{"compound": "Hg3 Sb2", "space_group": "Pn-3m, #224", "method": "DFT (PBE)", "conventional cell volume [Å³]": 331.2, "number of atoms in the cell": 10, "volume per atom [Å³]": 33.12}
{"compound": "Si4 Ti3 Zr2", "space_group": "P2_1/c, #14", "method": "r2SCAN meta-GGA", "unit cell volume (Z = 2) [Å³]": 291.9}
{"compound": "LaYO4", "space_group": "Cm", "method": "DFT (PBEsol)", "cell volume [Å³]": 165.7, "number of formula units Z": 2, "volume per atom [Å³]": 13.81}
{"compound": "Al2 Ga1 P3", "space_group": "P3m1, #156", "method": "PBE+D3(BJ)", "unit cell volume [Å³]": 121.9, "number of formula units Z": 1}